First-principles data

Sc3HfNb2P6 in C2/m by PET-OMAD-S (machine-learned potential) → unit-cell volume (Z = 2) 408.8 Å³
ScTiNi4Al2 in P-6m2 by TM → unit-cell volume (8 atoms) 108.8 Å³
orthorhombic NiPt₃ in Pmmm by PET-OMat-S (machine-learned potential) → volume of the conventional unit cell (Z = 1) 58.19 Å³
tetragonal ZnHg₂PbTe₄ in P-4m2 by PET-OMat-S (machine-learned potential) → unit-cell volume (8 atoms) 300.9 Å³